MACE-MPA-0 (machine-learned potential) gives ZnInAl3 [No. 2] a unit cell volume (Z = 2) of 187.2 Å³.
DFT (r2SCAN) gives Ni2RhCu [No. 139] a unit cell volume of 93.44 Å³ and a number of atoms in the cell of 8.
hybrid DFT (HSE06) gives Mg6GaSn [No. 123] a unit cell volume (8 atoms) of 171.0 Å³.
Stillinger-Weber (force field) gives 8H-ZnS a unit cell volume of 315.9 Å³ and a number of atoms in the cell of 16.
PET-OMat-S (machine-learned potential) gives Ni2CuIn [No. 123] a conventional cell volume of 53.21 Å³ and a number of atoms in the cell of 4.
DFT-PBEsol predicts that PdRu6Sn4 [No. 156] has a unit cell volume of 181.4 Å³ and a number of atoms in the cell of 11.
DFT (r2SCAN) gives Nb2RhC [No. 194] a unit cell volume of 111.4 Å³ and a number of atoms in the cell of 8.
DFT (r2SCAN) predicts that Ac4OsBr4 [No. 15] has a unit cell volume (36 atoms) of 1368 Å³ and a volume per atom of 37.99 Å³.
r²SCAN+U gives FeF2 [No. 61] a volume of the conventional unit cell of 135.5 Å³ and a number of formula units Z of 4.
DFT (r2SCAN) predicts that Mg4Rh2NiAu [R-3m] has a cell volume V (hexagonal axes, 24 atoms) of 357.7 Å³.
r²SCAN+rVV10 predicts that TlPbBr3 [No. 161] has a cell volume V (hexagonal axes) of 1118 Å³ and a number of atoms in the cell of 30.
hybrid DFT (HSE06) gives Zr4CoNi [No. 97] a cell volume V of 218.4 Å³ and a number of formula units Z of 2.
DFT (r2SCAN) gives MgCu6Ga6 [No. 71] a unit cell volume of 365.6 Å³ and a number of atoms in the cell of 26.
DFT-PBE predicts that CdZnNbVO7 [No. 1] has a volume of the unit cell (11 atoms) of 160.3 Å³ and a volume per atom of 14.57 Å³.
SevenNet-0 (machine-learned potential) gives Cr2FeCo3Ga2C2 [No. 69] a unit cell volume (Z = 4) of 435.1 Å³.
DFT-PBE gives pre-perovskite PbTiO3 [I4/m] a unit cell volume (Z = 8) of 610.7 Å³ and a volume per atom of 15.27 Å³.
DFT-PBEsol gives TiPdGe2 [No. 31] a conventional cell volume of 125.1 Å³ and a number of formula units Z of 2.
RPBE predicts that CdCl2-type CoCl2 (remark: it relaxed far from the starting structure) has a cell volume (hexagonal axes, 9 atoms) of 245.7 Å³.
DFT (LDA) predicts that NbCo3 [No. 69] (remark: doubtful) has a cell volume of 183.5 Å³ and a number of atoms in the cell of 16.
DFT-PBEsol predicts that ordered MnIr2In0.5Al0.5 [No. 123] has a volume of the conventional unit cell (8 atoms) of 114.1 Å³.
DFT (r2SCAN) predicts that YNbO4 [P2/c] has a unit-cell volume of 146.6 Å³ and a number of formula units Z of 2.
DFT-PBE predicts that Nb2CN [No. 123] has a volume of the conventional unit cell of 44.07 Å³ and a number of atoms in the cell of 4.
Stillinger-Weber (force field) gives Cd3Se2S [No. 36] a unit-cell volume (Z = 4) of 640.8 Å³.
r²SCAN+U predicts that NaFeO2 [No. 198] has a volume of the unit cell (32 atoms) of 465.3 Å³.